Computed values

compound	space group	functional	result
NbCo4Al5	P4/mmm	r2SCAN meta-GGA	stiffness matrix element C11 309 GPa; stiffness matrix element C12 102 GPa; stiffness matrix element C13 121 GPa; stiffness matrix element C33 254 GPa; stiffness matrix element C44 149 GPa; stiffness matrix element C66 122 GPa
ZnBeTe2	Cm, no. 8	r2SCAN+rVV10	stiffness matrix element C11 104 GPa; stiffness matrix element C12 28.2 GPa; stiffness matrix element C13 37.6 GPa; stiffness matrix element C22 100 GPa; stiffness matrix element C23 35.6 GPa; stiffness matrix element C33 96.8 GPa
Sr2FeAuO6	C2/m	r2SCAN+U	stiffness matrix element C46 6.3 GPa
Mn3PtN antiperovskite	-	r2SCAN meta-GGA	stiffness matrix element C11 260 GPa; stiffness matrix element C12 79.3 GPa; stiffness matrix element C44 83.9 GPa
Sc6SiAs2Se3	C2/m, no. 12	r2SCAN meta-GGA	stiffness matrix element C11 185 GPa; stiffness matrix element C12 34.7 GPa; stiffness matrix element C13 37.3 GPa; stiffness matrix element C22 160 GPa; stiffness matrix element C23 65.7 GPa; stiffness matrix element C33 156 GPa
Hf2Al3Si2	C2/m, no. 12	r2SCAN meta-GGA	stiffness matrix element C11 234 GPa; stiffness matrix element C12 90.3 GPa; stiffness matrix element C13 80.6 GPa; stiffness matrix element C22 208 GPa; stiffness matrix element C23 106 GPa; stiffness matrix element C33 185 GPa
BaNi3	R-3m, no. 166	r2SCAN meta-GGA	stiffness matrix element C11 197 GPa; stiffness matrix element C12 64.0 GPa; stiffness matrix element C13 21.9 GPa; stiffness matrix element C33 130 GPa; stiffness matrix element C44 9.7 GPa; stiffness matrix element C14 3.8 GPa
Sr5CaTe6	C2/m, no. 12	r2SCAN+rVV10	stiffness matrix element C46 10.6 GPa